barium monoferrite (BaFe2S4), (100) surface, top layer S, then S and BaFe2, from the bulk band edges by HSE -> surface ionisation energy 6.59 eV
La6SbS4 [Cmcm] by r2SCAN+rVV10 -> mean Bader charge on lanthanum atoms 1.37 e, mean Bader charge on antimony atoms -1.88 e, mean Bader charge on sulfur atoms -1.59 e
alpha-quartz germanium dioxide [P3_121], V_Ge center by r²SCAN (remark: v_Ge can rearrange into a lower defect) -> E(2−/0) - E_VBM 2.54 eV
Zn(0001)/Sc-terminated ScB2(11−21) interface by r2SCAN+rVV10 -> work of separation W_sep 1.98 J/m², separation between the metal and substrate slabs 1.85 angstrom
Y6Ge2AsTe3 [C2/m] by r2SCAN+rVV10 -> magnitude of the As quadrupole coupling constant 7.52 MHz, highest pure quadrupole resonance frequency of arsenic 4.14 MHz
GdWO4Cl [C2/m] by r²SCAN -> max. atomic-sphere spin moment ms 6.88 Bohr magnetons
Cu3ZrS4 [Amm2] by r²SCAN -> theoretical density 4.72 g cm⁻³
C3H5N3O5Sr [Ima2] by HSE -> calculated Eg^dir 5.98 eV, calculated band gap including spin-orbit coupling 5.98 eV